1. 2H-CuAlO2 (space group P63/mmc): DD-r²SCANH with spin-orbit coupling DD-r²SCANH direct–fundamental gap difference Eg,dir − Eg 0.44 eV
2. forsterite (magnesium orthosilicate): DD-r²SCANH DD-r²SCANH direct–fundamental gap difference Eg,dir − Eg 0.00 eV